First-principles data

According to r2SCAN+U, La2NiSnO6 [P21/c, no. 14] (T = 600 K) has a median mean free path Λ of thermal energy carriers of 25 nm, a thermal-conductivity-weighted median phonon group velocity of 2.9 km/s and a thermal-conductivity-weighted median phonon lifetime of 7.3 ps.
At the r2SCAN+U level, Cr2SnTeO8 [Cmmm, no. 65] (T = 300 K) shows a median mean free path Λ of thermal energy carriers of 100 nm, a thermal-conductivity-weighted median phonon group velocity of 4.1 km/s and a thermal-conductivity-weighted median phonon lifetime of 21 ps.
At the r2SCAN+U level, SrCo4O8 [C2/m, no. 12] (T = 600 K) shows a median mean free path Λ of thermal energy carriers of 11 nm, a thermal-conductivity-weighted median phonon group velocity of 4.2 km/s and a thermal-conductivity-weighted median phonon lifetime of 2.6 ps.
According to r²SCAN, TlSrVO4 [P212121] (at 300 K) has a median mean free path Λ of thermal energy carriers of 9.4 nm, a thermal-conductivity-weighted median phonon group velocity of 1.7 km/s and a thermal-conductivity-weighted median phonon lifetime of 6.3 ps.
According to r2SCAN+rVV10, Ga4GeSb2Se [I-42m] (at 600 K) has a median mean free path Λ of thermal energy carriers of 42 nm, a thermal-conductivity-weighted median phonon group velocity of 2.1 km/s and a thermal-conductivity-weighted median phonon lifetime of 19 ps.
At the r²SCAN level, scheelite-type barium molybdate (T = 600 K) shows a median mean free path Λ of thermal energy carriers of 6.9 nm, a thermal-conductivity-weighted median phonon group velocity of 2.2 km/s and a thermal-conductivity-weighted median phonon lifetime of 2.7 ps.
According to r²SCAN, δ-gadolinium pyrosilicate [Pnma, no. 62] (T = 300 K) has a median mean free path Λ of thermal energy carriers of 59 nm, a thermal-conductivity-weighted median phonon group velocity of 2.9 km/s and a thermal-conductivity-weighted median phonon lifetime of 17 ps.
At the r²SCAN level, zinc selenide [R3m, no. 160] (T = 300 K) shows a median mean free path Λ of thermal energy carriers of 120 nm, a thermal-conductivity-weighted median phonon group velocity of 2.2 km/s and a thermal-conductivity-weighted median phonon lifetime of 44 ps.
At the r²SCAN level, PrYbS3 [Cmcm, no. 63] (T = 600 K) shows a median mean free path Λ of thermal energy carriers of 9.1 nm, a thermal-conductivity-weighted median phonon group velocity of 2.1 km/s and a thermal-conductivity-weighted median phonon lifetime of 4.6 ps.
At the r2SCAN+rVV10 level, BaSrMnS3 [Pnma, no. 62] (T = 300 K) shows a median mean free path Λ of thermal energy carriers of 18 nm, a thermal-conductivity-weighted median phonon group velocity of 2.3 km/s and a thermal-conductivity-weighted median phonon lifetime of 8.5 ps.
At the r²SCAN level, alpha-SrSiO3 [C2/c] (at 600 K) shows a median mean free path Λ of thermal energy carriers of 14 nm, a thermal-conductivity-weighted median phonon group velocity of 3.1 km/s and a thermal-conductivity-weighted median phonon lifetime of 3.3 ps.
According to r²SCAN, CaYbH2Cl2 [P4mm, no. 99] (T = 300 K) has a median mean free path Λ of thermal energy carriers of 14 nm, a thermal-conductivity-weighted median phonon group velocity of 2.1 km/s and a thermal-conductivity-weighted median phonon lifetime of 6.8 ps.
According to r²SCAN, GaSb3(PO4)6 [R3, no. 146] (T = 600 K) has a median mean free path Λ of thermal energy carriers of 6.1 nm, a thermal-conductivity-weighted median phonon group velocity of 3.2 km/s and a thermal-conductivity-weighted median phonon lifetime of 2.0 ps.
At the r²SCAN level, Hf2S [P63/mmc] (at 300 K) shows a median mean free path Λ of thermal energy carriers of 100 nm, a thermal-conductivity-weighted median phonon group velocity of 1.8 km/s and a thermal-conductivity-weighted median phonon lifetime of 50 ps.
According to r²SCAN, YZnAsO [R-3m, no. 166] (T = 600 K) has a median mean free path Λ of thermal energy carriers of 20 nm, a thermal-conductivity-weighted median phonon group velocity of 2.8 km/s and a thermal-conductivity-weighted median phonon lifetime of 6.6 ps.
According to r²SCAN, Cu2SiSeS2 [Imm2] (at 600 K) has a median mean free path Λ of thermal energy carriers of 57 nm, a thermal-conductivity-weighted median phonon group velocity of 2.6 km/s and a thermal-conductivity-weighted median phonon lifetime of 19 ps.
At the r²SCAN level, rhombohedral calcium uranate (T = 300 K) shows a median mean free path Λ of thermal energy carriers of 20 nm, a thermal-conductivity-weighted median phonon group velocity of 3.0 km/s and a thermal-conductivity-weighted median phonon lifetime of 7.3 ps.
At the r2SCAN+rVV10 level, GeSiTe3 [P-31m, no. 162] (T = 600 K) shows a median mean free path Λ of thermal energy carriers of 15 nm, a thermal-conductivity-weighted median phonon group velocity of 1.8 km/s and a thermal-conductivity-weighted median phonon lifetime of 7.8 ps.
According to r²SCAN, Ca3InP3 [Pnma, no. 62] (T = 300 K) has a median mean free path Λ of thermal energy carriers of 26 nm, a thermal-conductivity-weighted median phonon group velocity of 2.7 km/s and a thermal-conductivity-weighted median phonon lifetime of 8.9 ps.
At the r²SCAN level, magnesium tin nitride [I-42d, no. 122] (T = 600 K) shows a median mean free path Λ of thermal energy carriers of 110 nm, a thermal-conductivity-weighted median phonon group velocity of 3.8 km/s and a thermal-conductivity-weighted median phonon lifetime of 26 ps.
According to r²SCAN, Ho3CuGeS7 [P63] (at 600 K) has a median mean free path Λ of thermal energy carriers of 17 nm, a thermal-conductivity-weighted median phonon group velocity of 2.3 km/s and a thermal-conductivity-weighted median phonon lifetime of 6.6 ps.
According to r²SCAN, BaAl4As2O12 [I4/m] (at 300 K) has a median mean free path Λ of thermal energy carriers of 50 nm, a thermal-conductivity-weighted median phonon group velocity of 3.5 km/s and a thermal-conductivity-weighted median phonon lifetime of 17 ps.
At the r²SCAN level, CaZnGe2O6 [C2/c, no. 15] (T = 300 K) shows a median mean free path Λ of thermal energy carriers of 47 nm, a thermal-conductivity-weighted median phonon group velocity of 3.0 km/s and a thermal-conductivity-weighted median phonon lifetime of 15 ps.
At the r²SCAN level, KTb2CuS4 [Cmcm, no. 63] (T = 600 K) shows a median mean free path Λ of thermal energy carriers of 16 nm, a thermal-conductivity-weighted median phonon group velocity of 2.2 km/s and a thermal-conductivity-weighted median phonon lifetime of 7.3 ps.